Calculated properties

According to r²SCAN+rVV10, a Ga(010) coating on HfN(001) (rock salt type) has an equilibrium interface separation d_eq of 2.40 angstrom.